formula & space group & system & theory & remark & result \\
\hline
bixbyite indium sesquioxide & Ia$\bar{3}$, #206 & Al interstitial & the study of a defect (r²SCAN, against HSE06's band edges) & - & E$_f$(defect) at E$_F$ = (E$_V$ + E$_C$)/2 for the most favorable chemical potentials -0.80 eV; formation energy of the interstitial with the Fermi level at midgap, referenced to the pure element -4.48 eV \\
CoCrLa$_2$O$_6$ & R$\bar{3}$, #148 & at 300 K & r²SCAN+U & - & intragrain lattice thermal conductivity along a for a grain size of 100 nm 2.9 W m-1 K-1; intragranular κ$_{lat}$ along the b axis (grain size 100 nm) 2.9 W m-1 K-1; κ$_L$ along c in a single 100 nm grain 3.7 W m-1 K-1 \\
InPd$_{14}$Pt & Amm2, #38 & - & DFT-r2SCAN & - & Fermi-level DOS projected onto Pd 4d orbitals (per eV per Pd atom) 1.27; Fermi-level DOS projected onto Pt 5d orbitals (per eV per Pt atom) 1.32; Fermi-level DOS projected onto In 5s orbitals (per eV per In atom) 0.10; Fermi-level DOS projected onto In 5p orbitals (per eV per In atom) 0.16 \\
Ni$_3$O$_{16}$P$_4$Sb & Pm, #6 & - & r²SCAN+U & - & nearest-neighbour P–O distance 1.46 Å; nearest-neighbour Ni–O distance 1.91 Å; nearest-neighbour Sb–O distance 1.93 Å \\
Zr2Al3Ni & R-3m & - & BEEF-vdW & - & mean atomic volume 16.8 Å3/atom \\
CaAgBi & P63/mmc & - & r²SCAN+rVV10 & - & Fermi-level DOS including spin-orbit effects 0.08 per eV per atom \\
Ca2GaMoO6 & P21/c & - & r²SCAN+U & - & average on-site IFC (Ca) 123 N/m; average on-site IFC (Ga) 250 N/m; average on-site IFC (Mo) 517 N/m; average on-site IFC (O) 195 N/m \\
AgGaPH & P3m1 & on the lattice of KGaPH & DFT-r2SCAN & doubtful & average electronic part of the relative permittivity 9.768; zero-frequency electronic refractive index (directional average) 3.125 \\
Sr2NiSbO6 & C2/m & - & r²SCAN+U & - & magnitude of the Ni spin magnetic moment with spin-orbit coupling 1.20 Bohr magnetons; total spin moment (SOC included) 1.00 μB per formula unit \\
ADP (ADP) & I$\bar{4}$2d, #122 & mobile holes (h⁺) & HSE06 with spin–orbit coupling & The holes are so heavy that they may hop rather than move in bands, which the calculation assumes & thermopower at 600 K for a doping level of 1e+18 cm⁻³ 853 uV/K; thermopower at 600 K for a doping level of 1e+19 cm⁻³ 655 uV/K; thermopower at 600 K for a doping level of 1e+20 cm⁻³ 456 uV/K; thermopower at 600 K for a doping level of 1e+21 cm⁻³ 257 uV/K \\
La$_5$RhSb$_2$ & Pnma, #62 & - & r²SCAN+rVV10 & - & calculated electronic band gap 0.00 eV \\
La$_3$O$_{12}$Sc$_5$ & Ia$\bar{3}$d, #230 & at 300 K & DFT-r2SCAN & - & cubic force at classical thermal amplitudes (% of harmonic) 15; % of heat-carrying phonon scattering from 4ph processes 4; percent of lattice heat conduction due to interband phonon tunneling 23 \\